First-principles data

Kr in P63/mmc / rVV10 / unit cell volume: 84.52 Å³ / number of atoms in the cell: 2 / volume per atom: 42.26 Å³
In2Al4N3As3 in Cm / r2SCAN meta-GGA / unit cell volume (Z = 2): 418.9 Å³
Na4MgCu in I422 / DFT (PBEsol) / unit cell volume (Z = 2): 331.4 Å³ / volume per atom: 27.62 Å³
lead silicide Pb₃Si₂ in R-3m / optB88-vdW / unit cell volume (hexagonal axes, 30 atoms): 1008 Å³
Ca25Mg2O27 in R-3m / r2SCAN+rVV10 / unit cell volume (hexagonal axes): 2161 Å³ / number of atoms in the cell: 162 / volume per atom: 13.34 Å³
Cd4Hg3S6Se in R3m / HISS+SOC / unit cell volume (hexagonal axes, Z = 3): 1073 Å³
La2MoO6 in I-42m / r2SCANh / unit cell volume: 296.6 Å³ / number of formula units Z: 2
Sn-Zn compound SnZn₃ in Pm-3m / OFR2 / unit cell volume (4 atoms): 69.24 Å³
cobalt copper carbide CoCuC₂ in Amm2 / DFT (PBE) / unit cell volume (Z = 2): 69.63 Å³ / volume per atom: 8.703 Å³
ordered CdSe₀.₅Te₀.₅ in P3m1 / GAM / unit cell volume: 419.8 Å³ / number of atoms in the cell: 12 / volume per atom: 34.98 Å³
Ga4Te2SeS in P3m1 / PBE+D3(BJ) / unit cell volume (8 atoms): 211.6 Å³
scandium yttrium aluminum nitride Sc₂YAlN₄ in P3m1 / LDA+SOC / unit cell volume (Z = 1): 106.3 Å³ / volume per atom: 13.28 Å³
terbium nickel boride TbNi₃B₂ in P6/mmm / r2SCAN meta-GGA / unit cell volume (6 atoms): 66.30 Å³ / volume per atom: 11.05 Å³
vanadium monoxide in Pmmn / r2SCAN+U / unit cell volume: 40.04 Å³ / number of atoms in the cell: 4 / volume per atom: 10.01 Å³
hafnium platinum germanide HfPtGe₂ in Pmn2₁ / DFT (PBEsol) / unit cell volume: 140.3 Å³ / number of atoms in the cell: 8 / volume per atom: 17.54 Å³
Lu-Rh-Ir compound Lu₂RhIr in Amm2 / r2SCAN meta-GGA / unit cell volume (Z = 2): 158.7 Å³
CsScS2 in P-3m1 / DFT-LDA / unit cell volume (Z = 1): 96.25 Å³ / volume per atom: 24.06 Å³
yttrium niobium boride YNb₂B₆ in P6/mmm / r2SCAN+rVV10 / unit cell volume (9 atoms): 89.69 Å³ / volume per atom: 9.966 Å³
Cu-Ag-Ga compound Cu₄AgGa in Cmmm / r2SCAN+rVV10 / unit cell volume: 153.7 Å³ / number of formula units Z: 2
NiPd7 in Fm-3m / r2SCAN meta-GGA / unit cell volume: 465.0 Å³ / number of atoms in the cell: 32
copper iron ruthenium oxide CuFeRu₂O₆ in C2/m / r2SCAN+U / unit cell volume (40 atoms): 446.4 Å³
V4Ru3Co in P4/mmm / DFT (PBEsol) / unit cell volume (Z = 1): 101.8 Å³
Nb₃AlCN₃ in Pmm2 / r2SCAN meta-GGA / unit cell volume: 83.08 Å³ / number of atoms in the cell: 8 / volume per atom: 10.39 Å³
Ta₃VC₂Si₂ in Pm / optB88-vdW / unit cell volume (8 atoms): 107.2 Å³ / volume per atom: 13.40 Å³